Calculated properties

FeIr6Zn [P4/mmm, no. 123] / r²SCAN / worst-axis ρ0λ 10.4 ×10⁻¹⁶ Ω m²
AgAlO2 [I-42d] / r²SCAN / enthalpy of formation -2.1 eV atom⁻¹
Ca2Pd [I4/mmm, no. 139] / SevenNet-0 (machine-learned potential) / lowest q = 0 optical phonon frequency ν_opt (minus sign if imaginary) 90.03 cm⁻¹
Hf6AuIn [Pm-3, no. 200] / r²SCAN / ωp 2.92 eV / Fermi velocity vF (rms) 2.71 ×10⁵ m/s / ρ0λ product 17.3 ×10⁻¹⁶ Ω m²
scandium monosulphide (ScS) [P63/mmc, no. 194] / r²SCAN / average Bader volume of Sc 10.7 Å3 / average Bader volume of S 24.8 Å3
zinc-blende GeSi, point defect Fe_Si, in the growth regime where the defect forms most readily / r2SCAN with HSE06 band edges (remark: further charges may be stable) / E_form at the VBM (q = 0) 2.81 eV / E_form at the VBM (q = -1) 3.49 eV / E_form at the VBM (q = -2) 4.63 eV
Cd3ZnS2Te2 [P3m1] / HSE06 (remark: without LO-TO splitting) / ω_max(Γ) 307 cm⁻¹
Sc6Ru5Sb [Immm, no. 71] / r²SCAN / enthalpy of formation -0.7 eV atom⁻¹
LiNbO3-type zinc metatitanate, uniaxial ε_[0001] = +3.6%, ε⊥ = 0 / GGA-PBEsol / energy relative to the unstrained structure 9.176 meV per atom / σ (uniaxial, tension positive) 8.512 GPa
PbZrO4 [I41md] / r²SCAN / average net Bader charge per Pb atom 2.21 e / average net Bader charge per Zr atom 2.73 e / average net Bader charge per O atom -1.24 e
LiY2MnS5 [Cmc21, no. 36] / r2SCAN shifted to the HSE06 gap / refractive index at 589 nm for light polarized along a 2.60 / refractive index nb at 589 nm 2.54 / refractive index for 589 nm light polarised parallel to the c-axis 3.26
HoRuSi [Pnma, no. 62] / r²SCAN / CIELAB lightness L* 74 / a* value 3 / b* value 2 / CIELAB chroma C* 3